Calculated properties

r2SCAN+rVV10 predicts that Bi2AsS2 [C2/m] has a hole DOS mass m_dh of 0.32 m₀, a N_V (300 K) of 4.6e+18 per cm³ and a splitting of the top two valence bands of 0.35 eV.
r2SCAN+rVV10 gives C7H4N3OTl [P-1] a hole DOS mass m_dh of 7.3 m₀, a N_V (300 K) of 4.9e+20 per cm³ and a splitting of the top two valence bands of 0.23 eV.
r2SCAN+rVV10 gives KNbOBr2Cl2 [#5] a hole DOS mass m_dh of 4.2 m₀, a N_V (300 K) of 2.2e+20 per cm³ and a splitting of the top two valence bands of 0.03 eV.
r2SCAN+rVV10 gives CuSO3 [#12] a hole DOS mass m_dh of 4.1 m₀, a N_V (300 K) of 2.1e+20 per cm³ and a separation of the two highest valence bands in the VBM spin channel of 0.31 eV.
r2SCAN+rVV10 gives VSbSe4 [#12] a hole DOS mass m_dh of 1.1 m₀, a N_V (300 K) of 2.8e+19 per cm³ and a separation of the two highest valence bands in the VBM spin channel of 0.02 eV.
r2SCAN+rVV10 predicts that C16H6CoN10 [#14] has a hole DOS mass m_dh of 4.0 m₀, a N_V (300 K) of 2e+20 per cm³ and a separation of the two highest valence bands in the VBM spin channel of 0.24 eV.
r2SCAN+rVV10 predicts that SiS2 (silicon(IV) sulfide) [#14] has a hole DOS mass m_dh of 9.6 m₀, a N_V (300 K) of 7.4e+20 per cm³ and a splitting of the top two valence bands of 0.00 eV.
r2SCAN+rVV10 predicts that PbInSe2Br [#11] has a hole DOS mass m_dh of 2.2 m₀, a N_V (300 K) of 7.9e+19 per cm³ and a splitting of the top two valence bands of 0.12 eV.
r2SCAN+rVV10 gives In4Se3S [#31] a hole DOS mass m_dh of 2.0 m₀, a N_V (300 K) of 6.9e+19 per cm³ and a splitting of the top two valence bands of 0.00 eV.
r2SCAN+rVV10 gives WNCl3 [P-1] a hole DOS mass m_dh of 3.8 m₀, a N_V (300 K) of 1.9e+20 per cm³ and a splitting of the top two valence bands of 0.11 eV.
r2SCAN+rVV10 predicts that KH2Br [#59] has a hole DOS mass m_dh of 4.5 m₀, a N_V (300 K) of 2.4e+20 per cm³ and a splitting of the top two valence bands of 0.00 eV.
r2SCAN+U+rVV10 gives Mo3SCl7 [#8] a hole DOS mass m_dh of 4.0 m₀, a N_V (300 K) of 2e+20 per cm³ and a separation of the two highest valence bands in the VBM spin channel of 0.04 eV.